First-principles data

NiMnO2(OH)2 (P21/c) was studied in r²SCAN+rVV10, where its total magnetic moment equals 1.00 μB/formula unit. Within r²SCAN+D4, Si2H4O(OH)F (P1) is found to have a total magnetic moment per formula unit of 0.00 μB. Within optB86b-vdW, GeS2 (P63mc) is found to have a net magnetic moment per f.u. of 0.00 Bohr magnetons. LiFeBr3 (Ama2) was studied in r²SCAN+U+rVV10, where its total magnetic moment equals 0.00 μB/formula unit. Within r²SCAN+rVV10, NaTlF4 (I41/amd) is found to have a magnetic moment of 0.00 μB/formula unit. Within DFT-r2SCAN, SmOCl (P4/nmm) (remark: other calculations of this phase find no net moment) is found to have a M_tot of 5.00 μB per formula unit. Al3AsP2 (P42/mmc) was studied in DFT-r2SCAN, where its magnetic moment equals 0.00 μB/formula unit. Within PBE+D3, gillespite (BaFeSi4O10) (remark: D3 may have made this false; in its own antiferromagnetic order) is found to have a net moment per formula unit of 0.00 μB. Within DFT-r2SCAN, BaCo2F6 (P-31m) is found to have a net magnetic moment of 6.00 μB/formula unit. Within DFT-PBEsol, CrFe3S4 (P-43m) (remark: another spin order may be lower) is found to have a magnetic moment of 1.53 μB/formula unit. Within HSE06+D3(BJ), VSnS4 (Pmn21) (remark: another spin order may be lower) is found to have a total spin moment of 1.00 μB per formula unit. Fe2NiPt9 (P4/mmm) was studied in DFT-r2SCAN, where its net magnetic moment equals 10.77 μB per formula unit. Ba3Mo2O9 (P63/mmc) was studied in DFT-r2SCAN, where its net moment equals 0.00 μB/formula unit. Within DFT-r2SCAN, YbAlO3 (Pnma) is found to have a magnetic moment per formula unit of 1.0 μB. ScBO3 (R-3c) was studied in DFT-PBE, where its total magnetic moment equals 0.00 μB/formula unit. MnGeTe3 (C2/m) was studied in DFT-r2SCAN, where its total spin moment equals 4.0 μB/formula unit. Tl2ReCl2Br4 (C2/m) was studied in HLE16 (remark: not the ground state), where its M_tot equals 3.00 μB per formula unit. NdAsSe (Amm2) was studied in r²SCAN+rVV10 (remark: 4f moments left out), where its magnetic moment per formula unit equals 0.00 μB. Within RPBE, MoBr3 (Pmmn) (remark: it relaxed far from the starting structure; in its own antiferromagnetic order) is found to have a magnetic moment per formula unit of 0.00 μB. L10 CuNi was studied in WC (remark: doubtful), where its magnetic moment equals 0.15 μB/formula unit. Within DFT-HSE06, BaW2O6 (Cmcm) is found to have a magnetic moment of 0.88 μB per formula unit. Within DFT-PBE, V3Fe2CoSn3 (P-62c) is found to have a net moment per formula unit of 0.23 μB. Within DFT-r2SCAN, Lu2HgF8 (Cm) is found to have a total spin moment per formula unit of 0.00 μB. Within r²SCAN+rVV10, Sc2Hf3S9 (P-3m1) is found to have a magnetic moment per formula unit of 0.00 μB.